| Formula | Space group | Functional | Result |
|---|---|---|---|
| intermetallic Sc₆IrGa₅ | Cmmm, no. 65 | r2SCAN meta-GGA | single-crystal elastic constant C44 68.9 GPa; single-crystal elastic constant C55 68.0 GPa; single-crystal elastic constant C66 16.0 GPa |
| C₈H₁₃N₃O₅ | P2₁, no. 4 | r2SCAN+rVV10 | single-crystal elastic constant C46 -0.4 GPa |
| intermetallic BaMgRhGa₂ | P4/mmm, no. 123 | r2SCAN meta-GGA | single-crystal elastic constant C11 176 GPa; single-crystal elastic constant C12 20.2 GPa; single-crystal elastic constant C13 14.4 GPa; single-crystal elastic constant C33 143 GPa; single-crystal elastic constant C44 22.5 GPa; single-crystal elastic constant C66 26.6 GPa |
| zinc beryllium sulfide (ZnBeS₂) | Pmc2₁, no. 26 | r2SCAN meta-GGA | single-crystal elastic constant C11 150 GPa; single-crystal elastic constant C12 57.6 GPa; single-crystal elastic constant C13 41.1 GPa; single-crystal elastic constant C22 159 GPa; single-crystal elastic constant C23 45.2 GPa; single-crystal elastic constant C33 187 GPa |
| intermetallic HfAu₉ | C2/m, no. 12 | r2SCAN meta-GGA | single-crystal elastic constant C46 3.8 GPa |
| strontium tin sulfide (Sr₂SnS₃) | Immm, no. 71 | r2SCAN+rVV10 | single-crystal elastic constant C44 19.8 GPa; single-crystal elastic constant C55 56.1 GPa; single-crystal elastic constant C66 20.6 GPa |
| intermetallic Ta₃W | Pm-3n, no. 223 | r2SCAN meta-GGA | single-crystal elastic constant C11 303 GPa; single-crystal elastic constant C12 190 GPa; single-crystal elastic constant C44 21.9 GPa |
| strontium ruthenium oxide (Sr₃RuO₆) | P1, no. 1 | r2SCAN meta-GGA | single-crystal elastic constant C45 2.2 GPa; single-crystal elastic constant C46 -1.3 GPa; single-crystal elastic constant C56 -0.7 GPa |